Calculated properties

the magnesium palladium oxide Mg<sub>2</sub>PdO<sub>4</sub> (Cmmm) was studied in DFT (r2SCAN), where its mean on site force constant (Mg) equals 155 N/m, its mean on site force constant (Pd) equals 684 N/m and its mean on site force constant (O) equals 223 N/m.
the Ni-Pt-Al compound Ni<sub>2</sub>PtAl<sub>3</sub> (P3m1) ((10-10)-plane biaxial strain: -1%) was studied in PET-MAD-S 1.6 (machine-learned potential), where its energy relative to the unstrained cell equals 2.262 meV/atom and its mean in-plane stress, positive in tension equals -2.720 GPa.